DFT results

Crystal & Space group & Functional & Remark & Result \\
\hline
TaNi6Ga & P-6m2, No. 187 & PBEsol & - & unit cell volume (Z = 1) 91.62 Å³; volume per atom 11.45 Å³ \\
WO2 & Fm-3m, No. 225 & SevenNet-l3i5 (machine-learned potential) & - & unit-cell volume (12 atoms) 131.9 Å³; volume per atom 10.99 Å³ \\
Cu2MgSiTe4 & I-42m, No. 121 & r2SCAN+rVV10 & - & volume of the unit cell 438.4 Å³; number of atoms in the cell 16 \\
Ti4AuAsP2 & P-6m2, No. 187 & PBEsol & - & cell volume V 129.3 Å³; number of atoms in the cell 8 \\
CON2S2 & C2/c & r2SCAN+D4 & - & volume of the unit cell 398.2 Å³; number of atoms in the cell 24; volume per atom 16.59 Å³ \\
TmCu3I3Cl3 & C2/m, No. 12 & r²SCAN & - & volume of the conventional unit cell 1184 Å³; number of atoms in the cell 40; volume per atom 29.60 Å³ \\
VPd5Zn & P4/mmm & TPSS & - & unit cell volume (7 atoms) 106.0 Å³; volume per atom 15.14 Å³ \\
Ge & C2/m, No. 12 & r²SCAN & - & cell volume V 293.8 Å³; number of atoms in the cell 12 \\
CaIrO3 & Cmcm & optB88-vdW & doubtful & conventional cell volume 230.8 Å³; number of formula units Z 4 \\
InAl3B2As6 & P1 & MACE-MPA-0 (machine-learned potential) & - & cell volume V 254.5 Å³; number of formula units Z 1; volume per atom 21.20 Å³ \\
KCuO & I4/mmm, No. 139 & r²SCAN & - & volume of the unit cell (24 atoms) 467.8 Å³ \\
Ba3Zn4Ge2 & C2/m, No. 12 & PET-MAD-S 1.6 (machine-learned potential) & - & unit-cell volume 499.9 Å³; number of formula units Z 2 \\